r2SCAN meta-GGA gives TaO2F [Cc] a m_h* (⊥ bc plane) of 1.6 mₑ, a hole effective mass along the b axis of 2.2 mₑ and an effective hole mass along the crystallographic c axis of 2.5 mₑ.
r2SCAN meta-GGA predicts that orthorhombic Cu₂CdSiSe₄ [Pmn2₁, No. 31] has a calculated widest gap in the density of states around E_F of 0.795 eV and a calculated occupied-unoccupied gap of 0.795 eV.
r2SCAN+U gives orthorhombic Sr₄CoNbO₈ [Cmmm, No. 65] (calculated at 300 K) a κ_lat of 6.7 W m⁻¹ K⁻¹, an isotopically pure lattice thermal conductivity of 6.7 W m⁻¹ K⁻¹, a lattice thermal conductivity including grain-boundary scattering (100 nm grains) of 4.3 W m⁻¹ K⁻¹, a phononic thermal diffusivity of 2.7 mm²/s, a C_V/V of 2.49 MJ/(m³ K) and a mode-heat-capacity-weighted average anharmonic linewidth as a percentage of frequency of 1.9.
MACE-MPA-0 (machine-learned potential) predicts that hexagonal CaPt₅ [P6/mmm, No. 191] has a volume of 19 Å³/atom.
r2SCAN meta-GGA predicts that hexagonal SrPt₃Si₂ [P6₃/mmc, No. 194] (remark: doubtful) has a density of states N(E) averaged over approximately E_F ± 0.4 eV of 0.399 states/eV per atom.
r2SCAN+rVV10 predicts that orthorhombic K₂MgTe₂ [Ibam, No. 72] has an average QTAIM charge of K of 0.80 e, an average QTAIM charge of Mg of 1.59 e and an average QTAIM charge of Te of -1.60 e.
r2SCAN+rVV10 gives trigonal LiInZrBr₆ [P3̄1c, No. 163] a quadrupole asymmetry parameter for zirconium of 0.00, a magnitude of C_Q(Zr) of 2.02 MHz, a max. NQR freq. (Zr) of 0.605 MHz, a principal EFG component V_zz at the Br site of 13.8 ×10²¹ V/m², a quadrupole asymmetry parameter for bromine of 0.41 and a magnitude of C_Q(Br) of 103 MHz.
HSE06 hybrid DFT gives K_{Ba} in orthorhombic Ba₂InSbSe₅ [Cmc2₁, No. 36] (site at 0 0.13 0.38, multiplicity 4, Wyckoff letter a) (remark: By its imaginary polar vibration the perfect crystal would distort at 0 K, and these numbers are for the undistorted form) a transition level ε(0/-) measured from the VBM of 0.00 eV and a transition level ε(0/-) measured down from the CBM of 1.48 eV.
r2SCAN meta-GGA gives La5RuPb3 [P63/mcm] a La 5d projected DOS at the Fermi level (states/eV per La atom) of 0.68, a La 4f projected DOS at the Fermi level (states/eV per La atom) of 0.10, a Ru 4d projected DOS at the Fermi level (states/eV per Ru atom) of 0.66, a Pb 6s projected DOS at the Fermi level (states/eV per Pb atom) of 0.009 and a Pb 6p projected DOS at the Fermi level (states/eV per Pb atom) of 0.71.
rVV10 predicts that triclinic Mo₂O₂Br₇Cl [P1, No. 1] has a volume of 26 Å³/atom.
HSE06 hybrid DFT predicts that Mg_{Nd} in tetragonal NdBi₂O₄I [P4/mmm, No. 123] (remark: 4f levels left out) has a transition level ε(+/-) measured from the VBM of 0.33 eV and a transition level ε(+/-) measured down from the CBM of 1.72 eV.
r2SCAN meta-GGA predicts that tetragonal ordered ZnTe₀.₂Se₀.₈ [I4̄m2, No. 119] (remark: without LO-TO splitting) has a highest Γ-point phonon frequency of 235 cm⁻¹.